With r²SCAN, we obtain for O₁₁U₂V₂ in P2₁/c, no. 14 an elastic stiffness C46 of 2.6 GPa.

With r2SCAN+U, we obtain for Na4ZnMnO6 in C2 a shortest Mn–O bond length of 1.92 Å, a shortest Zn–O bond length of 2.05 Å and a shortest Na–O bond length of 2.22 Å.

Calculations on K₂NpO₆Tl₃ in C2/m, no. 12 with r2SCAN+SOC yield a SOC-induced valence-band spin splitting of 0.00 meV, a valence-band spin-splitting coefficient α of 0.00 eV Å, a CB spin splitting of 0.00 meV and a spin-splitting strength α in the conduction band of 0.00 eV Å.

Calculations on HfP2S7 in Fddd with r2SCAN+rVV10 yield a shear modulus of 14.9 GPa, a Young's modulus of elasticity of 35.7 GPa, a Poisson's ratio (μ) of 0.20, a mass density of 3.25 g/cm³, a hydrostatic bulk modulus of 18.1 GPa and a universal elastic anisotropy index of 1.3.

With rev-vdW-DF2, we obtain for Bi₂Ca₁₁O₁₁ in C2/m, no. 12 an atomic volume of 16 Å³ per atom.

Calculations on As₂Cs₈Te in Immm, no. 71 with r2SCAN+rVV10 yield an energy offset between the first and second valence bands of 0.00 eV.

With HSE06+SOC, we obtain for hole transport in Ba₂Si in Pnma, no. 62 a Seebeck coefficient at room temperature and a carrier concentration of 1e+18 cm⁻³ of 418 μV/K, a Seebeck coefficient at room temperature and a carrier concentration of 1e+19 cm⁻³ of 227 μV/K, a Seebeck coefficient at room temperature and a carrier concentration of 1e+20 cm⁻³ of 81 μV/K and a Seebeck coefficient at room temperature and a carrier concentration of 1e+21 cm⁻³ of 52 μV/K.

With r²SCAN, we obtain for Cu₂Li₂Pt₃(110) surface in Ibam, no. 72 a γ_surf of 1.1 J m⁻².

With r²SCAN, we obtain for BiO₆RhSr₃ in R-3c, no. 167 (evaluated at temperature T = 300 K) a 50% quantile of the κL-weighted phonon frequency distribution of 51 cm^-1 and a 90% quantile of the κL-weighted phonon frequency distribution of 168 cm^-1.

With r²SCAN, we obtain for MnZrS3 in P21/m (at 600 K) a lattice thermal conductivity along the a axis within a single 100 nm grain of 1.1 W m⁻¹ K⁻¹, a lattice thermal conductivity along the b axis within a single 100 nm grain of 2.1 W m⁻¹ K⁻¹ and an intragranular κ_lat along the c axis (grain size 100 nm) of 1.9 W m⁻¹ K⁻¹.

Calculations on BaO₆Ru₂ in Pbam, no. 55 with r²SCAN yield an elastic stiffness C44 of 59.4 GPa, an elastic stiffness C55 of 95.6 GPa and an elastic stiffness C66 of 77.2 GPa.

With r2SCAN+rVV10, we obtain for a CoB(001)/hexagonal CdS(10-10) stack a minimum atom–atom distance between film and substrate of 1.92 Å and a dipole-induced potential shift at the interface of 0.217 eV.

Calculations on SrLaN4 in C2 with r²SCAN yield a N(EF) of 0.48 per eV per atom.

With PBEsol, we obtain for CuNiTe in F-43m, no. 216 (at 10 GPa) an atomic volume of 15 Å³ per atom.

Calculations on Ca2FeO3Br in P4/nmm with r2SCAN+U+rVV10 yield a conduction-band effective mass of 20.00 m₀.

With r²SCAN, we obtain for AsCd₂La₂O₂P in P4mm, no. 99 an energy offset between the first and second valence bands of 0.00 eV.

With r2SCAN+rVV10, we obtain for AgHg₂InS₄ in I-42m, no. 121 a shear modulus of 13 GPa and a Young's modulus of elasticity of 36 GPa.

Calculations on SiZr₂ in I4/mcm, no. 140 with r2SCAN, Reuss's bound at 300 K yield a Reuss bulk modulus KR at room temperature (r2SCAN) of 127.8 GPa.

With r²SCAN, we obtain for B₄Nb₃Ti₃ in Amm2, no. 38 an average QTAIM atomic volume of Ti of 10.3 Å3, an average QTAIM atomic volume of Nb of 14.4 Å3 and an average QTAIM atomic volume of B of 11.8 Å3.

Calculations on GeRu₃Ti₂ in Cmmm, no. 65 with r²SCAN yield a bulk elastic modulus of 238 GPa.

Calculations on Ti₃Zn₂ in I4/mmm, no. 139 with r²SCAN yield a R(450 nm) of 49 %, a R(550 nm) of 56 %, a R(633 nm) of 57 % and a R(650 nm) of 57 %.

With r2SCAN+U, we obtain for CaMn₂O₄ in P-1, no. 2 an E_hull of 65 meV/atom and a mass density of 4.06 g/cm³. As measured, CaMn2O4 (marokite, Pbcm) has a density of 4.64 g/cm³ (single crystal).

With r2SCAN's bands fitted to HSE06's (with spin-orbit coupling), we obtain for kochkarite (PbBi4Te7) in P-3m1 an Eg of the adopted band structure in HSE06 with spin-orbit interaction of 0.21 eV.

Calculations on Mn₃PdS₆ in R-3, no. 148 with r²SCAN yield a shear modulus of 26.0 GPa, a Young's modulus of elasticity of 67.9 GPa, a Poisson's ratio (μ) of 0.30, a mass density of 4.28 g/cm³, a hydrostatic bulk modulus of 57.6 GPa and a universal elastic anisotropy index of 0.97.